{"compound": "LiCaBi", "space_group": "P-62m", "method": "r2SCAN+rVV10", "energy above hull (E_hull) [meV atom⁻¹]": 6, "cohesion energy [eV per atom]": 3.09, "D_calc [g/cm3]": 5.42, "formation energy with SOC [eV per atom]": -0.939}
{"compound": "La1 Rh6 Sb4", "space_group": "P-6m2", "method": "r²SCAN", "(ρλ)_max (worst transport axis) [×10⁻¹⁶ Ω m²]": 28.2}
{"compound": "WTeS/Cu2WS4 bilayer", "method": "r2SCAN+rVV10 with HSE06 band edges", "remark": "this method failed a lab check: barrier for holes", "ΔEv (Cu2WS4 relative to WTeS) [eV]": -0.297}
{"compound": "O1 Sc1", "space_group": "P6_3/mmc", "method": "r²SCAN", "bulk modulus B0 [GPa]": 191}